Computed values

| formula | symmetry | theory | ρ_calc [g/cm³] | cohesive energy (E_coh) [eV atom⁻¹] |
|---|---|---|---|---|
| monoclinic AlF₅Sr | C2/c | DFT (r2SCAN) | 3.42 | 5.41 |